Formula  Space group  Case  Functional  Result
La2Pd3Ag  No. 62  -  r2SCAN meta-GGA  resistivity–mean free path product along the worst axis 40.5 ×10⁻¹⁶ Ω m²
CuAu-I ordered InGaAs2  No. 115  complex of a Si dopant on a Ga site and a Te dopant on an As site (Si_Ga–Te_As), ordered alloy  r2SCAN meta-GGA  E_rel (lowest found at r = 4.84 Å, q = +2, zero at the nearest pair) -0.22 eV; E_rel (lowest found at r = 5.01 Å, q = +2, zero at the nearest pair) -0.24 eV
lanthanum hexaboride (LaB6)  No. 221  -  r2SCAN meta-GGA  resistivity temperature coefficient α at 300 K 0.45 % per K; ρ(77 K) 0.99 μΩ·cm; 8 nm wire resistivity at 300 K along the best of three axes 30 μΩ·cm; current-weighted MFP at 300 K 24 nm; Drude relaxation time at 300 K 22 fs; electronic thermal conductivity LσT at 300 K (Wiedemann–Franz) 100 W/m-K
BiInO3  Pna21  -  r2SCAN meta-GGA  largest linear electro-optic coefficient 9.72 pm/V; max. electro-optic FOM (n³r) 115 pm/V; largest electro-optic n³r normalised to the permittivity along the field 6.35 pm/V